Crystal & Space group & Functional & Result \\
\hline
ordered Sc$_{0.5}$In$_{0.5}$WN$_3$ & Pm & r²SCAN & unit cell volume (10 atoms) 141.5 Å³; volume per atom 14.15 Å³ \\
ordered Cs$_2$HgAs$_{0.5}$Sb$_{0.5}$ & Amm2 & r²SCAN & unit cell volume 738.2 Å³; number of atoms in the cell 16 \\
CoSbTe & Pmn2$_1$ & r²SCAN & unit cell volume 125.5 Å³; number of atoms in the cell 6 \\
Hf$_3$Zr$_3$Al$_6$C$_{10}$ & P$\bar{3}$m1 & SevenNet-l3i5 (machine-learned potential) & unit cell volume 267.9 Å³; number of formula units Z 1 \\
NaCl-type SnS & - & MACE-MPA-0 (machine-learned potential) & unit cell volume (Z = 4) 201.1 Å³ \\
Ti$_3$B$_2$O & C2/m & HSE12s & unit cell volume (Z = 4) 253.7 Å³ \\
chalcopyrite AgInS$_2$ & I$\bar{4}$2d & HSE06 & unit cell volume 397.0 Å³; number of atoms in the cell 16; volume per atom 24.81 Å³ \\
alpha-Mn$_2$O$_3$ & Pbca & LDA & unit cell volume 764.0 Å³; number of formula units Z 16 \\
LuCuB$_5$O$_{10}$ & Ibam & r2SCAN+U & unit cell volume (68 atoms) 658.9 Å³ \\
Sr$_3$Zn$_4$Ge$_4$ & Immm & r²SCAN & unit cell volume 491.9 Å³; number of formula units Z 2 \\
PtTeSeS$_3$ & P$\bar{1}$ & r2SCAN+rVV10 & unit cell volume (12 atoms) 271.1 Å³; volume per atom 22.59 Å³ \\
anti-bixbyite Mg$_3$P$_2$ & - & r2SCAN+rVV10 & unit cell volume (Z = 16) 1722 Å³ \\